Simulation summary

tetragonal Hf₂Ag [I4/mmm], single manganese impurity atom by r²SCAN (remark: it replaces Ag) -> ΔH_sol at saturation 0.69 eV, change in volume on solute incorporation -0.5 Å³ per solute atom, solute magnetic moment 4.1 μ_B
A15 Ti₃Sb, single nickel impurity atom by r²SCAN (remark: it replaces Sb) -> ΔH_sol at saturation 0.72 eV, change in volume on solute incorporation -12.2 Å³ per solute atom
monoclinic V₃Te₄ [C2/m], single silicon impurity atom by r²SCAN (remark: it replaces V) -> ΔH_sol at saturation 1.18 eV, change in volume on solute incorporation 4.4 Å³ per solute atom
TmMn12 [I-4m2], dilute Si solute by r²SCAN (remark: it replaces Mn) -> ΔH_sol at saturation 0.79 eV, change in volume on solute incorporation -6.9 Å³ per solute atom